DFT results

| Formula | Space group | Case | Functional | Remark | Result |
|---|---|---|---|---|---|
| AlNbC2 | P3m1 | - | DFT-PBEsol | - | softest optical mode frequency at q = 0 (negative if unstable) 224.1 cm^-1; basal-plane ρ_e-ph at 300 K 75.74 μΩ-cm; phonon-limited resistivity along the c axis at 300 K 44.99 μΩ-cm; electronic mean free path ℓ at 300 K 7.123 nm |
| GaBAs2 | R3m, rhombohedral | - | DFT-PBEsol | - | softest optical mode frequency at q = 0 (negative if unstable) 78.84 cm^-1; lattice contribution to the c-axis thermal conductivity at 300 K 37.38 W m-1 K-1 |
| Ti2NbVN4 | Cmmm | - | PET-MAD-S 1.6 (machine-learned potential) | - | softest optical mode frequency at q = 0 (negative if unstable) -203.6 cm^-1 |
| beta1-Cu3Al | Fm-3m, cubic | +0.8% biaxial strain in the (001) plane | DFT-PBEsol | - | softest optical mode frequency at q = 0 (negative if unstable) 159.8 cm^-1 |
| CaCS3 | R-3c, rhombohedral | - | MACE-MPA-0 (machine-learned potential) | doubtful: it relaxed to a cell whose proportions differ from the given one's by over 8% | softest optical mode frequency at q = 0 (negative if unstable) -87.89 cm^-1 |
| hexagonal Li3P | P63/mmc | -2% biaxial strain in the (0001) plane | DFT-PBEsol | - | softest optical mode frequency at q = 0 (negative if unstable) 132.7 cm^-1 |
| TiTaWAl5 | P4/mmm, tetragonal | - | PET-OMAD-S (machine-learned potential) | - | softest optical mode frequency at q = 0 (negative if unstable) 117.3 cm^-1 |
| RhAl3 | P-6m2, hexagonal | - | DFT (LDA) | - | softest optical mode frequency at q = 0 (negative if unstable) 103.8 cm^-1 |
| wurtzite GeC | P63mc | +1% biaxial strain in the (0001) plane | DFT-PBEsol | - | softest optical mode frequency at q = 0 (negative if unstable) 150.1 cm^-1; average κ_L at 300 K 217.9 W m-1 K-1; lattice contribution to the thermal conductivity normal to the c axis at 300 K 220.0 W m-1 K-1; lattice contribution to the c-axis thermal conductivity at 300 K 213.7 W m-1 K-1; orientation-averaged phonon thermal conductivity at 300 K for isotopically pure material 760.8 W m-1 K-1 |
| NiAgAl | I4mm, tetragonal | - | DFT-PBEsol | - | softest optical mode frequency at q = 0 (negative if unstable) 140.7 cm^-1; basal-plane ρ_e-ph at 300 K 7.063 μΩ-cm; phonon-limited resistivity along the c axis at 300 K 8.822 μΩ-cm; dimensionless electron–phonon coupling λ_el-ph 0.272; electronic mean free path ℓ at 300 K 12.85 nm |
| C | Fd-3m | -1.5% biaxial strain in the (001) plane | DFT (LDA) | - | softest optical mode frequency at q = 0 (negative if unstable) 1359 cm^-1 |
| L12 scandium trialuminide | - | - | PBE+D2 | - | softest optical mode frequency at q = 0 (negative if unstable) 214.1 cm^-1 |
| cubic aluminium arsenide | - | +4.5% uniaxial strain along [001], other dimensions held | LAK | - | softest optical mode frequency at q = 0 (negative if unstable) 344.2 cm^-1 |
| AgCuSn2 | P-3m1, trigonal | - | MACE-MPA-0 (machine-learned potential) | - | softest optical mode frequency at q = 0 (negative if unstable) 77.71 cm^-1 |
| Pb2SnS2Se | I4/mmm | - | DFT (LDA) | - | softest optical mode frequency at q = 0 (negative if unstable) 30.62 cm^-1 |
| L12 LaPd3 | - | -3.6% biaxial strain in the (001) plane | PET-OMAD-S (machine-learned potential) | - | softest optical mode frequency at q = 0 (negative if unstable) -94.63 cm^-1 |
| Ta3NbC4 | Cmmm, orthorhombic | - | DFT-PBEsol | - | softest optical mode frequency at q = 0 (negative if unstable) 90.86 cm^-1; dimensionless electron–phonon coupling λ_el-ph 0.768; electronic mean free path ℓ at 300 K 4.473 nm |
| hcp Pd | P63/mmc | - | rev-vdW-DF2 | - | softest optical mode frequency at q = 0 (negative if unstable) 80.34 cm^-1 |
| Rb2PtC2 | P-3m1, trigonal | on the lattice of Cs2PtC2 | DFT-PBE | - | softest optical mode frequency at q = 0 (negative if unstable) 29.02 cm^-1 |
| In2GaN3 | P-3m1, trigonal | +3% biaxial strain in the (0001) plane | DFT-r2SCAN | - | softest optical mode frequency at q = 0 (negative if unstable) -73.44 cm^-1 |
| half-Heusler TiRhSb | - | - | DFT (LDA) | - | softest optical mode frequency at q = 0 (negative if unstable) 212.0 cm^-1 |
| AsF5 | I4/m | at 2 GPa | PBE+D3(BJ) | - | softest optical mode frequency at q = 0 (negative if unstable) -90.09 cm^-1; mean clamped-ion dielectric constant 2.308; long-wavelength index of refraction (isotropic average) 1.519; n_e − n_o 0.086 |
| antifluorite Li2Te | Fm-3m | - | DFT-r2SCAN | - | softest optical mode frequency at q = 0 (negative if unstable) 251.6 cm^-1 |
| Zr2TaWN2 | P4mm | - | DFT-PBEsol | - | softest optical mode frequency at q = 0 (negative if unstable) 65.97 cm^-1 |